DFT results

MgAu4Sn (space group F-43m)
functional: DFT-HSE06
unit cell volume (24 atoms): 477.6 Å³

cubic SrSnO3
functional: DFT-HSE06
unit cell volume: 66.87 Å³
number of formula units Z: 1